## Ir3Rh3Al2 in Pmmm
LDA results
conventional cell volume: 107.7 Å³
number of formula units Z: 1

## VFe4AlSn2 in R-3m
r²SCAN results
unit cell volume (hexagonal axes): 310.6 Å³
number of atoms in the cell: 24

## Pd in Fm-3m
SCAN results
unit-cell volume (4 atoms): 59.04 Å³

## HfNb3Mo2Ge4 in Amm2
PET-OMat-S (machine-learned potential) results
cell volume V: 335.5 Å³
number of formula units Z: 2
volume per atom: 16.78 Å³

## V2Cr3Si3 in Ibam
r²SCAN results
cell volume V (Z = 4): 406.7 Å³
volume per atom: 12.71 Å³

## GeSiO4 in P-3m1
MACE-MPA-0+D3(BJ) (machine-learned potential) results
unit cell volume: 228.6 Å³
number of formula units Z: 2
volume per atom: 19.05 Å³

## In2AlSb3 in P3m1
r²SCAN results
unit cell volume: 199.2 Å³
number of atoms in the cell: 6

## glaserite-type K3ScV2O8
HSE results
unit cell volume: 215.7 Å³
number of atoms in the cell: 14

## MgZn5O6 in R3
MACE-MPA-0 (machine-learned potential) results
unit-cell volume (hexagonal axes): 445.0 Å³
number of atoms in the cell: 36

## Fe4Ni5 in I4/mmm
MACE-MPA-0 (machine-learned potential) results
unit cell volume (18 atoms): 205.8 Å³

## HfZr2NbO8 in Pmm2
PET-MAD-S 1.6 (machine-learned potential) results
unit cell volume: 132.0 Å³
number of atoms in the cell: 12

## Cu2TaPN4 in Pc
r2SCAN+rVV10 results
volume of the conventional unit cell: 175.4 Å³
number of atoms in the cell: 16
volume per atom: 10.96 Å³

## SrLa4Al4TiO15 in Pmma
r²SCAN results
volume of the unit cell: 554.0 Å³
number of formula units Z: 2
volume per atom: 11.08 Å³

## Hf3TaV8 in P3m1
r²SCAN results
volume of the unit cell: 191.9 Å³
number of formula units Z: 1

## Fe6In2SnPb3 in Imm2
SevenNet-0 (machine-learned potential) results
remark: not the ground state
cell volume (24 atoms): 471.0 Å³
volume per atom: 19.62 Å³

## TiCo4Al3 in I4/mmm
PET-OMat-S (machine-learned potential) results
volume of the unit cell (16 atoms): 191.3 Å³